According to r²SCAN+rVV10, CsTh2I5 (P1) has a unit-cell volume of 1302 Å³, a number of formula units Z of 4 and a volume per atom of 40.70 Å³.

According to DFT (PBEsol), SnPb2CGe2 (I-4m2) has a unit-cell volume (12 atoms) of 311.6 Å³.

At the hybrid DFT (HSE06) level, Pt2IrGe (Fmmm) shows a unit-cell volume (32 atoms) of 472.1 Å³.

According to optB86b-vdW, LiTa2B2N2 (R-3m) has a unit-cell volume (hexagonal axes, 21 atoms) of 206.6 Å³.

At the MS-PBEl level, hcp Ba (P63/mmc) shows a unit-cell volume of 136.8 Å³ and a number of atoms in the cell of 2.

At the DFT (PBEsol) level, Ag4Mg2InGa (P4/mmm) shows a unit-cell volume of 139.9 Å³ and a number of atoms in the cell of 8.

According to DFT (PBEsol), Zn2HfGeO6 (R3) has a unit-cell volume (hexagonal axes, Z = 3) of 316.0 Å³ and a volume per atom of 10.53 Å³.

At the r²SCAN+rVV10 level, TlAlTe2 (I-4m2) shows a unit-cell volume (8 atoms) of 254.2 Å³ and a volume per atom of 31.78 Å³.

At the hybrid DFT (HSE06) level, Cs2ThCl6 (Fm-3m) shows a unit-cell volume (36 atoms) of 1335 Å³.

According to PBE0, B2 ScRu (Pm-3m) has a unit-cell volume of 32.42 Å³ and a number of formula units Z of 1.

According to DFT (PBEsol), Au2AgZn (P4/mmm) has a unit-cell volume (4 atoms) of 64.03 Å³ and a volume per atom of 16.01 Å³.

According to PBE+D3(BJ), Nb3MoS3Se2Te3 (Pm) has a unit-cell volume of 255.1 Å³ and a number of formula units Z of 1.

At the DFT (r2SCAN) level, HfZr2Pt3Ga3 (Amm2) shows a unit-cell volume of 314.9 Å³, a number of atoms in the cell of 18 and a volume per atom of 17.49 Å³.

According to r²SCAN+rVV10, α-TiNBr (Pmmn) has a unit-cell volume (6 atoms) of 109.4 Å³ and a volume per atom of 18.23 Å³.

At the MACE-MPA-0+D3(BJ) (machine-learned potential) level, PbAl2ZrO6 (R32) shows a unit-cell volume (hexagonal axes, 30 atoms) of 319.5 Å³ and a volume per atom of 10.65 Å³.

According to r²SCAN+rVV10, HfCoSi (I4/mmm) has a unit-cell volume of 172.7 Å³, a number of atoms in the cell of 12 and a volume per atom of 14.39 Å³.

At the HSE06+D3 level, GeTe2 (germanium ditelluride) (I-42d) shows a unit-cell volume (Z = 4) of 371.4 Å³.

At the rev-vdW-DF2 level, CrSiTe3 (chromium silicon telluride) (R-3) shows a unit-cell volume (hexagonal axes, Z = 6) of 820.6 Å³.

At the DFT (r2SCAN) level, bcc titanium shows a unit-cell volume (2 atoms) of 34.39 Å³ and a volume per atom of 17.20 Å³.

According to r²SCAN+rVV10, Sr3Ge2B6O16 (P-1) has a unit-cell volume of 291.3 Å³, a number of formula units Z of 1 and a volume per atom of 10.79 Å³.

According to DFT (PBE), AgCu2Sn (Fm-3m) has a unit-cell volume (Z = 4) of 260.1 Å³ and a volume per atom of 16.26 Å³.

At the BLYP level, rock-salt lithium fluoride shows a unit-cell volume (Z = 4) of 68.08 Å³.

According to MACE-MPA-0 (machine-learned potential), Y3Zr (Pm-3m) has a unit-cell volume (4 atoms) of 118.5 Å³.

According to DFT (PBE), cubic gallium arsenide has a unit-cell volume (8 atoms) of 189.5 Å³.